DFT results

formula & space group & case & functional & result \\
\hline
Co-Rh-Ir compound CoRhIr6 & P4/mmm & - & r²SCAN & shear modulus of elasticity 206 GPa; tensile modulus 513 GPa; Poisson's ratio σ 0.25; mass density 19.8 g/cc; inverse volume compressibility 337 GPa; Ranganathan–Ostoja-Starzewski anisotropy index 0.24 \\
Y-Ag-Au-Al compound YAgAu2Al2 & P-3m1 & - & r²SCAN & shear modulus of elasticity 43.8 GPa; tensile modulus 115 GPa; Poisson's ratio σ 0.31; mass density 9.38 g/cc; inverse volume compressibility 95.1 GPa; Ranganathan–Ostoja-Starzewski anisotropy index 0.56 \\
ZrCo6Ga6 & Immm & - & r²SCAN & shear modulus of elasticity 86.2 GPa; tensile modulus 217 GPa; Poisson's ratio σ 0.26; mass density 8.26 g/cc; inverse volume compressibility 152 GPa; Ranganathan–Ostoja-Starzewski anisotropy index 0.23 \\
Rb3(B12H12)Br & R-3m & - & r²SCAN & shear modulus of elasticity 10.9 GPa; tensile modulus 26.9 GPa; Poisson's ratio σ 0.23; mass density 2.33 g/cc; inverse volume compressibility 16.7 GPa; Ranganathan–Ostoja-Starzewski anisotropy index 0.31 \\
Y-Pd-Pt compound YPd4Pt & C2/m & - & r²SCAN & shear modulus of elasticity 51.0 GPa; tensile modulus 138 GPa; Poisson's ratio σ 0.35; mass density 11.9 g/cc; inverse volume compressibility 158 GPa; Ranganathan–Ostoja-Starzewski anisotropy index 1.1 \\
ScRh3Al2 & P-3m1 & - & r²SCAN & shear modulus of elasticity 100 GPa; tensile modulus 255 GPa; Poisson's ratio σ 0.28; mass density 7.92 g/cc; inverse volume compressibility 189 GPa; Ranganathan–Ostoja-Starzewski anisotropy index 0.01 \\
praseodymium iron boride PrFe4B4 & P42/n & treated as non-magnetic & r²SCAN & shear modulus of elasticity 142 GPa; tensile modulus 354 GPa \\
LaNiZnGe2 & P4/nmm & - & r²SCAN & shear modulus of elasticity 56.1 GPa; tensile modulus 142 GPa; Poisson's ratio σ 0.26; mass density 7.45 g/cc; inverse volume compressibility 99.8 GPa; Ranganathan–Ostoja-Starzewski anisotropy index 0.25 \\